First-principles data

We ran r2SCAN+rVV10 on C14H21NO3 [#4] and found that its volume is 8 Å³ per atom.
We ran r2SCAN on calcium magnesium platinum germanide (CaMgPt2Ge2) [#164] and found that its reflectance (450 nm) is 36 %, its reflectance (550 nm) is 58 %, its reflectance (633 nm) is 65 % and its reflectance (650 nm) is 64 %.